DFT results

Calculations on CaLaGaSn (Amm2) with r2SCAN yield a K_0 of 51 GPa.
With r2SCAN, we obtain for TaRu5 (P-62m) a cell volume per atom of 14.3 A^3/atom.